Simulation summary

MgSb2F12 [C2, #5], at 300 kelvin
functional: r2SCAN+rVV10
phonon frequency at which cumulative κ_lat reaches 50% of the total: 51 cm^-1
phonon frequency at which cumulative κ_lat reaches 90% of the total: 188 cm^-1

Mg3ZnV8O16 [C2, #5]
functional: r2SCAN+U
one-dimensional r.m.s. amplitude of vibration of magnesium atoms at 298 K: 0.070 angstrom
one-dimensional r.m.s. amplitude of vibration of zinc atoms at 298 K: 0.072 angstrom
one-dimensional r.m.s. amplitude of vibration of vanadium atoms at 298 K: 0.062 angstrom
one-dimensional r.m.s. amplitude of vibration of oxygen atoms at 298 K: 0.070 angstrom

WAlO4 [C2/m, #12], under biaxial strain of +2% in the (001) plane, other dimensions fixed
functional: PBEsol
remark: doubtful: two programs disagree under PBEsol
strain energy per atom: 14.07 meV per atom

Heusler Ru2HfSn [Fm-3m, #225]
functional: optB88-vdW
formation energy from the elements: -0.6 eV per atom

RbCaNpCl6 [P-31c, #163]
functional: r2SCAN+U
chlorine 3p band centre (filled states only, valence band top at zero): -3.02 eV

Sc3S2 [R-3m, #166], +2.4% [0001] uniaxial strain, lateral dimensions fixed
functional: PBEsol
ρab (phonon-limited, 300 K): 108.0 μΩ-cm
ρc (phonon-limited, 300 K): 70.65 μΩ-cm
electron-phonon coupling constant λ: 0.431
electron mean free path at 300 K: 2.442 nm

La3GeBi [Cmcm, #63]
functional: r2SCAN+rVV10
La–Ge nearest-neighbor distance: 2.97 angstrom
La–Bi nearest-neighbor distance: 3.38 angstrom

CaP2 [P2_1/c, #14], electrons
functional: r2SCAN with spin–orbit coupling
remark: The undoped crystal's own electrons and holes change the coefficient by 10 μV/K or more up to 10¹⁸ per cm³ at 900 K, and the second set's often at heavier doping and lower temperature too. Those values hang on the gap, and on giving electrons and holes the same relaxation time. r2SCAN usually makes a gap too narrow. HSE06 gives these bands a gap of 1.52 eV
S (600 K, doping 1e+18 cm⁻³): -662 uV/K
S (600 K, doping 1e+19 cm⁻³): -465 uV/K
S (600 K, doping 1e+20 cm⁻³): -273 uV/K
S (600 K, doping 1e+21 cm⁻³): -114 uV/K